DFT results

W14TaMo (space group I-42m, #121) by PET-OMat-S (machine-learned potential) => unit-cell volume 528.6 Å³, number of atoms in the cell 32
MnAlB (space group C2/m, #12) by DFT (r2SCAN) => unit-cell volume (Z = 4) 125.0 Å³
RuNiCu (space group P3m1, #156) by PET-OMat-S (machine-learned potential) => unit-cell volume 37.03 Å³, number of formula units Z 1
Cs3RhH6 (space group Fm-3m) by DFT (r2SCAN) => unit-cell volume 757.4 Å³, number of formula units Z 4, volume per atom 18.94 Å³
LuHBr2 (space group P63/mmc) by PET-OMAD-S+D3(BJ) (machine-learned potential) => unit-cell volume (Z = 2) 154.0 Å³
Au7Al (space group P-1) by PET-MAD-S 1.6 (machine-learned potential) (remark: doubtful) => unit-cell volume 139.7 Å³, number of formula units Z 1
MoRhAl (space group I4mm) by r2SCAN-L => unit-cell volume (Z = 2) 86.09 Å³, volume per atom 14.35 Å³
Ca2Zr3O8 (space group P-1, #2) by LAK => unit-cell volume 355.7 Å³, number of atoms in the cell 26
HfAg (space group P4/nmm, #129) by DFT-PBEsol => unit-cell volume 75.31 Å³, number of formula units Z 2
LaIr3Si2 (space group P6/mmm, #191) by DFT-PBEsol => unit-cell volume 99.43 Å³, number of atoms in the cell 6
Co4IrPtCu4Al6 (space group Fmm2, #42) by PET-OMat-S (machine-learned potential) => unit-cell volume 803.0 Å³, number of atoms in the cell 64, volume per atom 12.55 Å³
TlIrO3 (space group P6_3/mmc, #194) by r2SCAN+rVV10 => unit-cell volume 152.4 Å³, number of formula units Z 2
LaInSe2 (space group P2_1, #4) by hybrid DFT (HSE06) => unit-cell volume 223.8 Å³, number of atoms in the cell 8
C7Br9N (space group Fdd2) by r2SCAN+D3(BJ) => unit-cell volume 3196 Å³, number of atoms in the cell 136, volume per atom 23.50 Å³
SrIn5Pd2 (space group Immm, #71) by DFT-PBEsol => unit-cell volume 368.7 Å³, number of formula units Z 2, volume per atom 23.04 Å³
ordered In0.5Ga0.5Se (space group Imma, #74) by PET-OMat-S (machine-learned potential) => unit-cell volume 769.6 Å³, number of atoms in the cell 32